DFT results

[DFT (PBEsol)] K1 Na1 Pb4 Rb2 Sb4 in Cm, #8: unit cell volume (24 atoms) = 891.7 Å³
[r²SCAN+rVV10] Al3 As1 Ga5 N7 in P3m1, #156: unit cell volume (16 atoms) = 200.6 Å³, volume per atom = 12.54 Å³
[DFT (PBE)] Tb6Co2In in Immm: unit cell volume = 913.0 Å³, number of atoms in the cell = 36, volume per atom = 25.36 Å³
[MACE-MPA-0 (machine-learned potential)] SrPbSc4O8 in Amm2: unit cell volume (28 atoms) = 366.8 Å³
[r2SCAN meta-GGA] Cs3 F14 In1 Ta2 in P2₁/m, #11: unit cell volume = 798.8 Å³, number of atoms in the cell = 40, volume per atom = 19.97 Å³
[DFT (PBEsol)] Mo2 Si6 W1 in C222, #21: unit cell volume (18 atoms) = 238.5 Å³
[r2SCAN meta-GGA] Tc1 Ti3 in Immm, #71: unit cell volume (8 atoms) = 128.6 Å³
[r²SCAN+SOC] C3 Ti2 V1 in Immm, #71: unit cell volume (12 atoms) = 116.2 Å³
[r2SCAN meta-GGA] Cu1 Pt1 S2 Sb1 in Cmc2₁, #36: unit cell volume = 382.6 Å³, number of formula units Z = 4, volume per atom = 19.13 Å³
[r2SCAN meta-GGA] Co2 La4 Ni1 in I-42d, #122: unit cell volume = 674.2 Å³, number of formula units Z = 4
[PBE+D3(BJ)] MgSnO2 in P21/m: unit cell volume = 125.7 Å³, number of formula units Z = 2, volume per atom = 15.71 Å³
[PET-OMat-S (machine-learned potential)] Fe1 In1 Sc2 in P4/mmm, #123: unit cell volume = 75.05 Å³, number of atoms in the cell = 4
[DFT (PBE)] Ga3 Nb5 in I4/mcm, #140: unit cell volume (Z = 4) = 544.6 Å³, volume per atom = 17.02 Å³
[DFT (PBEsol)] Hg7 S2 Se2 Te3 in C2/m, #12: unit cell volume (Z = 2) = 671.8 Å³
[r²SCAN+rVV10] Ag1 As4 Ba4 Li3 in Imm2, #44: unit cell volume (24 atoms) = 648.4 Å³, volume per atom = 27.02 Å³
[r2SCAN meta-GGA] Al1 Sn2 Zr5 in I4/mcm, #140: unit cell volume = 698.9 Å³, number of formula units Z = 4